DFT results

formula & space group & theory & result \\
\hline
orthorhombic SrCaMgSbAs & Cmc2$_{1}$, #36 & r²SCAN+rVV10 & modulus of rigidity (G) 26.6 GPa; Young's modulus (Y) 65.9 GPa; Poisson's coefficient ν 0.24; density ρ 3.96 g/cm³; bulk modulus −V(∂P/∂V) 40.6 GPa; A^U 0.62 \\
Ca2AlF7 & Pnma & r²SCAN & modulus of rigidity (G) 21 GPa; Young's modulus (Y) 58 GPa \\
orthorhombic Zn$_{2}$GaTaN$_{4}$ & Pmn2$_{1}$, #31 & r²SCAN & modulus of rigidity (G) 72.4 GPa; Young's modulus (Y) 191 GPa; Poisson's coefficient ν 0.32; density ρ 7.43 g/cm³; bulk modulus −V(∂P/∂V) 172 GPa; A^U 0.05 \\
cubic TiCoIrGa & F$\bar{4}$3m, #216 & r²SCAN & modulus of rigidity (G) 88.1 GPa; Young's modulus (Y) 232 GPa; Poisson's coefficient ν 0.32; density ρ 11.3 g/cm³; bulk modulus −V(∂P/∂V) 209 GPa; A^U 0.86 \\
monoclinic BaMgP$_{2}$O$_{7}$ (barium magnesium pyrophosphate) & P2$_{1}$/c, #14 & r²SCAN & modulus of rigidity (G) 35 GPa; Young's modulus (Y) 88 GPa \\
tetragonal RuPd$_{4}$Al$_{5}$ & P4/mmm, #123 & r²SCAN & modulus of rigidity (G) 80.0 GPa; Young's modulus (Y) 209 GPa; Poisson's coefficient ν 0.31; density ρ 7.85 g/cm³; bulk modulus −V(∂P/∂V) 180 GPa; A^U 0.32 \\
hexagonal PaIr$_{3}$B$_{2}$ & P6/mmm, #191 & r²SCAN & modulus of rigidity (G) 163 GPa; Young's modulus (Y) 411 GPa \\
monoclinic BaSeS$_{2}$ & C2/c, #15 & r²SCAN+rVV10 & modulus of rigidity (G) 11.8 GPa; Young's modulus (Y) 29.6 GPa; Poisson's coefficient ν 0.25; density ρ 4.20 g/cm³; bulk modulus −V(∂P/∂V) 13.8 GPa; A^U 2.9 \\
monoclinic K$_{2}$Ni(NO$_{3}$)$_{4}$ & Cc, #9 & r²SCAN+U & modulus of rigidity (G) 8.3 GPa; Young's modulus (Y) 22.0 GPa; Poisson's coefficient ν 0.33; density ρ 2.42 g/cm³; bulk modulus −V(∂P/∂V) 20.6 GPa; A^U 0.55 \\
monoclinic NaMnGe$_{2}$O$_{6}$ & C2/c, #15 & r²SCAN+U & modulus of rigidity (G) 47.5 GPa; Young's modulus (Y) 122 GPa; Poisson's coefficient ν 0.28; density ρ 4.56 g/cm³; bulk modulus −V(∂P/∂V) 86.1 GPa; A^U 1.4 \\
SrLaCuSbO6 & Pc & r²SCAN & modulus of rigidity (G) 56.4 GPa; Young's modulus (Y) 147 GPa; Poisson's coefficient ν 0.30; density ρ 6.55 g/cm³; bulk modulus −V(∂P/∂V) 116 GPa; A^U 0.59 \\
rhombohedral CuIrS$_{2}$ & R$\bar{3}$m, #166 & r²SCAN & modulus of rigidity (G) 33.3 GPa; Young's modulus (Y) 91.8 GPa; Poisson's coefficient ν 0.38; density ρ 7.22 g/cm³; bulk modulus −V(∂P/∂V) 118 GPa; A^U 4.1 \\